Compound, Symmetry, System, Method, Remark, Result, observed
SrTaP2O8, C2/m, -2% (001) biaxial strain, r²SCAN, -, density of electronic states g(E) within roughly 0.4 eV on either side of the Fermi level 0.282 states/eV per atom; energy difference ΔE with respect to the unstrained lattice 3.538 meV/atom; average in-plane stress (tensile positive) -2.186 GPa, -
ordered Mg0.5Cd0.5Se0.75S0.25, Pmm2, -, LDA, -, m_h* (harmonic average over directions) 0.525 mₑ; energy relative to the composition-weighted average of MgCdS2 and MgCdSe2 in their Pmmn forms 5.104 meV/atom, -
Sc8Te3, C2/m, "(2 0 -1) surface, terminated by Te (out of ScTe), with ScTe beneath", r²SCAN, -, work function φ 3.75 eV, -
MnCo2AuN, P4/mmm, -, r²SCAN, -, d ln μ/d ln V of the magnetic moment μ 0.66; modulus of hydrostatic compression 186 GPa, -
BaGaH5, P21, -, HSE06, -, optical dielectric constant 3.64; real part of the refractive index 1.91; optical anisotropy Δn 0.017; normal-incidence reflectance below the band gap 0.098; electronic polarisability 11.0 Å³ per formula unit, -
CrFePt2, I-4m2, -, r²SCAN, -, unscreened free-electron (Drude) plasma energy 4.29 eV; minimum unscreened plasma energy over polarizations 3.63 eV; −ε′/ε″ (633 nm) 0.06; solar absorptance of an opaque sample 38 %; fraction of daylight transmitted by a 10-nm-thick film 15 %; spectral width of the hyperbolic regime 0.00 eV, -
Na6ZnBr6Cl2, Fm-3m, -, r²SCAN+rVV10 shifted to the HSE06 gap, -, energy at which direct absorption first reaches 10 per micrometre 5.71 eV; direct absorption coefficient at 589 nm 0.00 per μm; photovoltaic efficiency limit of a 0.5 μm film from direct optical transitions 0.0 %, -
Sn2Ge5Si5, P-4m2, -, SCAN0, -, computed largest eigenvalue gap in the neighborhood of the Fermi level 1.557 eV; computed energy of the lowest unoccupied state relative to the highest occupied state 1.557 eV, -
Tl3BSe3, P21/m, "B-site Si (Si_{B}), at the chemical potential limit most favorable to the defect", r²SCAN+rVV10 with HSE06 band edges, -, formation energy E_f of the defect with charge +1 for a Fermi level at the top of the valence band 0.69 eV; formation energy E_f of the defect with charge 0 for a Fermi level at the top of the valence band 1.35 eV; formation energy E_f of the defect with charge -1 for a Fermi level at the top of the valence band 2.04 eV, -
Ti3WPd2, Cmmm, pressure: 1.5 GPa, LDA, -, density of electronic states g(E) within roughly 0.2 eV on either side of the Fermi level 0.910 states/eV per atom, -
Rh2ZrGa, Fm-3m, -, r²SCAN, -, "plasma frequency ω_p 4.21 eV; v_F,rms 3.59 ×10⁵ m/s; λ × ρ_0 11.3 ×10⁻¹⁶ Ω m²; transport spin polarization P_t 14 %", -
Sc2MgNbC, P4/mmm, -, r²SCAN, -, E_f -0.29 eV per atom, -
MnSnO(PO4), P-1, -, r²SCAN+U, -, CBM effective mass 0.96 mₑ, -
Ta3C2P, P63/mmc, -, r²SCAN, -, B_0 286 GPa, -
ordered Cd0.875Zn0.125Te, F-43m, "Te antisite on the Zn site (Te_{Zn}), at the chemical potential limit most favorable to the defect", r²SCAN+rVV10 with HSE06 band edges, -, formation energy E_f of the defect with charge +2 for a Fermi level at the top of the valence band 0.81 eV; formation energy E_f of the defect with charge +1 for a Fermi level at the top of the valence band 0.82 eV; formation energy E_f of the defect with charge 0 for a Fermi level at the top of the valence band 1.26 eV; formation energy E_f of the defect with charge -1 for a Fermi level at the top of the valence band 2.47 eV; formation energy E_f of the defect with charge -2 for a Fermi level at the top of the valence band 3.75 eV, -
TiRe, Pm-3m, dilute-limit Cu incorporation, r²SCAN, it replaces Re; with a chemical potential of -0.52 eV for the replaced atom, solution enthalpy referenced to the pure solute element -0.10 eV, -
TlI (thallium(I) iodide), Cmcm, "(0 1 0) surface, Tl-terminated, with I beneath, from the bulk band edges", HSE06, -, valence band maximum below the vacuum level 5.39 eV, TlI (Cmcm): surface ionisation energy 5.6 eV (photoelectric emission)
NdRu2P2, I4/mmm, "(101) surface, ending in P over Ru", r²SCAN, -, isotropic part of the surface stress tensor (positive for tension) 2.4 N/m, -
ordered Cs0.2Rb0.8H, Immm, -, r²SCAN+rVV10, -, energy above the ground-state hull 6 meV/atom; crystal binding energy relative to isolated atoms 1.86 eV per atom; D_calc 2.92 g cm⁻³, -
LaSbS3, P21/c, (1 0 0) surface, r²SCAN, -, surface formation energy 0.06 J m⁻², -
NiAuSn6, C2/m, "Pb substituting for Sn (site 3 of 4), 1 in 24", PBEsol, -, ΔE_sub 0.32 eV, -
C4H9Br2NO2Pb2, P-1, -, r²SCAN+rVV10, -, VB1–VB2 splitting 0.11 eV, -
Zr3Ir2RhIn3, P-62m, -, r²SCAN, -, average volume per atom 18.8 Å^3/atom, -
LaNbS4, I41/a, -, MACE-MPA-0 (machine-learned potential), -, average volume per atom 24.7 Å^3/atom, -
Sr2NiRh3Ga4, P-4m2, -, r²SCAN, -, Sr 4d partial density of states at the Fermi level per eV per Sr atom 0.30; Ni 3d partial density of states at the Fermi level per eV per Ni atom 0.27; Rh 4d partial density of states at the Fermi level per eV per Rh atom 0.38; Ga 4s partial density of states at the Fermi level per eV per Ga atom 0.057; Ga 4p partial density of states at the Fermi level per eV per Ga atom 0.36, -
K3PaPu3Se8, R-3m, -, r²SCAN+rVV10, -, net magnetization 1.07 μ_B/atom, -
Ba2Pd6CuP, R-3m, -, r²SCAN, -, solar absorptance of an opaque sample 47 %; fraction of daylight transmitted by a 10-nm-thick film 30 %; spectral width of the hyperbolic regime 0.00 eV; mean imaginary part of the interband dielectric function from 800 to 2500 nm 33, -
K3Sc3Se2STe3, Cm, -, PBEsol, -, one-third of the trace of the high-frequency dielectric tensor 7.990; directionally averaged long-wavelength refractive index 2.827, -
Na4MgSi2Se6, C2, "neutral Mg-on-Na antisite (site 3 of 4), 26-atom cell, from the pure elements", PET-OMat-S+D3(BJ) (machine-learned potential), -, E_form 0.78 eV, -
LaGe (lanthanum monogermanide), Pnma, "Ge-site Ga (Ga_{Ge}), with 12.5% gallium", PBEsol, -, density of electronic states g(E) within roughly 0.4 eV on either side of the Fermi level 0.816 states/eV per atom, -
Ba2Bi2O7, Imma, 600 K, r²SCAN, -, lattice thermal conductivity (k_L) 1.6 W/(m·K); isotopically pure κ_ph 1.6 W/(m·K); lattice contribution to the thermal conductivity with 100 nm grains 1.4 W/(m·K); lattice thermal diffusivity (D_lat) 0.67 mm²/s; constant-volume heat capacity 2.40 MJ/(m³ K); heat-capacity-weighted anharmonic linewidth (% of frequency) 7.1, -
HfPt3B, Pm-3m, -, PBEsol, -, computed band gap 0.00 eV, -